First-principles data

* Ba-Ni-Al compound BaNi2Al [No. 59]: r²SCAN reflectivity (450 nm) 52 %, reflectivity (550 nm) 54 %, reflectivity (633 nm) 52 %, reflectivity (650 nm) 53 %
* In-Pb compound InPb2 [No. 139]: MACE-MPA-0 (machine-learned potential) lowest zone-centre optic mode frequency (negative when imaginary) 29.84 cm^-1
* magnesite (magnesium carbonate) [No. 167], point defect Mg_i: r2SCAN with HSE06 band edges (remark: further charges may be stable) zero-phonon line energy E_ZPL for capture of an electron by the defect with charge +2 3.91 eV, relaxation energy for electron capture in charge state +2 2.18 eV, mean phonon energy ħω for electron capture at q = +2 79 meV, lower bound on the Huang–Rhys factor S for electron capture in charge state +2 27.7, configuration-coordinate crossing-point barrier for electron capture by the +2 charge state 0.34 eV, emission peak energy for radiative electron capture in charge state +2 1.72 eV
* vanadium chromium aluminum carbide V4Cr2Al3C3 [No. 15]: r²SCAN total magnetic moment per atom 0.0 μB per atom
* tetragonal ZrGeO4 (001)/cubic In2O3 (100): r2SCAN+rVV10 separation work 1.59 J/m2, smallest cross-interface atomic separation 1.98 Å, interfacial dipole -0.46 eV
* famatinite-type Cu3AsSe4, T/K = 300: r²SCAN cutoff frequency for 50% of the phonon heat transport 35 cm^-1, cutoff frequency for 90% of the phonon heat transport 87 cm^-1
* Ho2SiAt2 [No. 166]: r2SCAN+rVV10 (remark: 4f levels left out) energy above the convex hull 0.0 meV per atom, D_calc 7.83 g/cm³, ΔE_f with SOC -1.088 eV atom⁻¹
* sodium chromium titanium sulfide Na2Cr2TiS6 [No. 12]: r²SCAN lattice vibrational free energy at 50 K 41 meV per atom, lattice vibrational free energy at 100 K 39 meV per atom, lattice vibrational free energy at 200 K 26 meV per atom, lattice vibrational free energy at 298 K 3 meV per atom, lattice vibrational free energy at 600 K -110 meV per atom, lattice vibrational free energy at 1000 K -317 meV per atom
* hafnium cobalt arsenide HfCo4As2 [No. 136]: r²SCAN (remark: doubtful) elastic stiffness coefficient c44 83.32 GPa, VRH Poisson's ratio 0.305, longitudinal sound velocity v_l (polycrystalline) 5.302 km/s, v_t (polycrystal) 2.809 km/s, Debye temperature from elastic constants 395.1 K
* cubic YPd3 (111)/orthorhombic SrCaSn (001): r2SCAN+rVV10 (remark: this method failed a lab check: work of separation) separation work 1.82 J/m2
* tantalum telluride Ta2Te3 [No. 12], neutral point defect V_Te, Wyckoff 4i, x = 0.4, y = 0, z = 0.03, tellurium-rich growth: r2SCAN+rVV10 ΔE_f 2.5 eV
* MgSbSe2Br [No. 12]: r2SCAN + SOC valence-band spin splitting Δ_v 0.00 meV, k-linear spin-splitting coefficient of the valence band 0.00 eV Å, conduction band spin-splitting energy 0.00 meV, spin-splitting parameter α of the conduction band 0.00 eV Å